First-principles data

| compound | symmetry | method | result |
|---|---|---|---|
| KRbRuSe₂Cl₄ | I4̄m2, #119 | DFT (PBEsol) | unit cell volume 448.3 Å³; number of atoms in the cell 18; volume per atom 24.90 Å³ |
| AlNbC₂ (aluminum niobium carbide) | R3̄m, #166 | DFT (PBEsol) | cell volume V (hexagonal axes, Z = 3) 124.1 Å³ |
| ZrSc₅N₆ (zirconium scandium nitride) | C2/m, #12 | SCAN | unit cell volume (Z = 2) 275.2 Å³ |
| Sc-Ir-Ga compound Sc₂Ir₃Ga₅ | Cmc2₁, #36 | r2SCAN meta-GGA | volume of the conventional unit cell (Z = 4) 664.4 Å³ |